First-principles data

## ilmenite-type ZnSiO3
PBEsol results
remark: doubtful
lattice thermal conductivity along the c axis at 300 K: 7.881 W/(m K)